Simulation summary

Calculations on RbNbS3 in Cmc21 with r²SCAN+rVV10 yield a unit-cell volume (Z = 4) of 532.8 Å³.
With r²SCAN+rVV10, we obtain for BiSe₂ (bismuth diselenide) in C2/m a unit-cell volume (24 atoms) of 667.7 Å³.
With PET-OMat-S+D3(BJ) (machine-learned potential), we obtain for α-PbO2-type zinc difluoride a unit-cell volume (Z = 4) of 141.4 Å³.
Calculations on SrZrO₃ (SZO) in P4mm with DFT-PBEsol yield a unit-cell volume of 70.99 Å³ and a number of formula units Z of 1.
With DFT-PBEsol, we obtain for ordered PtGe₀.₅Si₀.₅ in P2₁/m a unit-cell volume (8 atoms) of 124.4 Å³ and a volume per atom of 15.55 Å³.
Calculations on NaMnVF₆ in P4₂nm with DFT-PBEsol yield a unit-cell volume (Z = 2) of 230.7 Å³.
With r²SCAN+rVV10, we obtain for Ca₄YSe₅ in I4/mmm a unit-cell volume of 503.0 Å³ and a number of formula units Z of 2.
With DFT-r2SCAN, we obtain for Mn2Fe3Ge3 in Cmcm a unit-cell volume (Z = 4) of 425.3 Å³.
Calculations on ScInO₃ in R3c with DFT-PBEsol yield a unit-cell volume (hexagonal axes) of 365.9 Å³, a number of formula units Z of 6 and a volume per atom of 12.20 Å³.
Calculations on Gd₂Ru₂In₃ in Pnma with PBE+U yield a unit-cell volume of 627.5 Å³ and a number of atoms in the cell of 28.
Calculations on Ba₂LaBiO₆ in P2₁/c with DFT-HSE06 yield a unit-cell volume (20 atoms) of 337.4 Å³.
Calculations on RbYF₄ in R3̄m with DFT-PBE yield a unit-cell volume (hexagonal axes) of 317.9 Å³ and a number of formula units Z of 3.
Calculations on Ru₅Rh in P6̄2m with DFT-r2SCAN yield a unit-cell volume (Z = 1) of 81.09 Å³.
Calculations on CsSnBr₃ (cesium tin tribromide) in R3̄m with DFT-r2SCAN yield a unit-cell volume (hexagonal axes, Z = 3) of 593.1 Å³.
With MACE-MPA-0 (machine-learned potential), we obtain for Y2OTe2 in P-6m2 a unit-cell volume (Z = 1) of 139.0 Å³.
With DFT-r2SCAN, we obtain for MgRuGa in Amm2 a unit-cell volume of 177.2 Å³ and a number of atoms in the cell of 12.